| crystal | space group | system | functional | remark | result |
|---|---|---|---|---|---|
| CaSi on CdZnTe2(110) | - | - | r2SCAN meta-GGA | - | interfacial energy γ -0.81 J m-2 |
| MgZn13 | Fm-3c | - | r2SCAN meta-GGA | - | real part of the relative permittivity at 633 nm -28; imaginary part of the dielectric function at 633 nm 55 |
| NaAgSbBr6 | P312, No. 149 | - | r²SCAN+rVV10 | - | antimony electric field gradient (V_zz) 0.38 ×10²¹ V/m²; EFG asymmetry parameter η at the Sb site 0.00; absolute value of the nuclear quadrupole coupling constant of antimony 4.96 MHz; highest pure quadrupole resonance frequency of antimony 1.49 MHz; bromine electric field gradient (V_zz) 36.9 ×10²¹ V/m²; EFG asymmetry parameter η at the Br site 0.47 |
| orthorhombic silicon diarsenide | - | - | r²SCAN+rVV10 | - | bulk modulus 26 GPa |
| hafnium orthosilicate | I4_1/amd, No. 141 | aluminum–aluminum complex (AlSi–AlSi) | PBE0 | the host may rearrange around Al_Si–Al_Si(+1) | donor level (+/0) above E_v 0.82 eV |
| Pt2AuZn | R-3m, No. 166 | - | r2SCAN meta-GGA | - | absorptive part of the interband relative permittivity at 0.5 eV 40; absorptive part of the interband relative permittivity at 0.75 eV 46; absorptive part of the interband relative permittivity at 1 eV 27; absorptive part of the interband relative permittivity at 1.25 eV 19; absorptive part of the interband relative permittivity at 1.5 eV 19; absorptive part of the interband relative permittivity at 2 eV 13 |
| IrSbTe | P2_13, No. 198 | tellurium vacancy (VTe) | r²SCAN with HSE06 band edges | further charges may be stable | double donor level (2+/+) above E_v 0.44 eV; double donor level (2+/+) below E_c 0.82 eV; donor level (+/0) above E_v 0.55 eV; donor level (+/0) below E_c 0.71 eV |
| (001) Ag2CdSiO4 surface | I-4, No. 82 | - | band alignment in G0W0 (on r²SCAN's bands) | the crystal distorts in a learned potential | surface electron affinity χ at the G_0W_0 level 4.78 eV; E_CBM − E(H⁺/H₂) at pH 7 (G0W0, vacuum energy scale) -0.75 eV; OER overpotential χ(O₂) supplied by the G₀W₀ valence band edge at pH 7 1.07 eV; limiting overpotential available for splitting neutral water at the most stable facet from one-shot GW -0.75 eV |
| barium calcium carbonate | P321, No. 150 | oxygen vacancy (VO), 6g (0.19, 0.51, 0.64), in the defect's most favourable growth limit | r²SCAN with HSE06 band edges | further charges may be stable | defect formation energy with E_F halfway between the VBM and CBM 1.96 eV |
| Co2MnGe | Fm-3m | (110) surface, ending in Co2MnGe over Co2MnGe | r2SCAN meta-GGA | - | direction-averaged surface stress (tensile positive) 1.6 N/m |
| KNa5AlAs3 | C2/m, No. 12 | - | HSE06 hybrid DFT | - | calculated E_g^dir 1.30 eV |
| RbCaBiCl6 | P-31c, No. 163 | - | r²SCAN+rVV10 | - | absolute value of the nuclear quadrupole coupling constant of calcium 0.268 MHz; highest pure quadrupole resonance frequency of calcium 0.057 MHz; bismuth electric field gradient (V_zz) 0.97 ×10²¹ V/m²; EFG asymmetry parameter η at the Bi site 0.00; absolute value of the nuclear quadrupole coupling constant of bismuth 9.90 MHz; highest pure quadrupole resonance frequency of bismuth 1.65 MHz |
| α-zinc metaphosphate | C2/c, No. 15 | carbon-on-oxygen substitution (CO), Wyckoff site 8f, x = 0.15, y = 0.26, z = 0.19, optimal growth conditions for forming this defect | r²SCAN with HSE06 band edges | - | E_f(q = +1, E_F = E_VBM) 1.79 eV; E_f(q = -1, E_F = E_VBM) 7.85 eV; E_f(q = -2, E_F = E_VBM) 11.82 eV |
| C2H8N2O3Pt | P2_12_12_1, No. 19 | - | r²SCAN+rVV10 | - | hull distance 135 meV atom⁻¹; cohesive energy E_c 4.22 eV per atom; crystallographic density D_x 3.66 g/cc; formation energy per atom including spin-orbit coupling -0.567 eV per atom |
| ScPtGe | Pnma, No. 62 | - | r²SCAN+SOC | - | calculated energy band gap 0.00 eV |
| β-silver metavanadate | Cm, No. 8 | interstitial hydrogen atom (H_i) | r²SCAN with HSE06 band edges | - | emission FWHM at room temperature for hole capture in charge state 0 0.51 eV |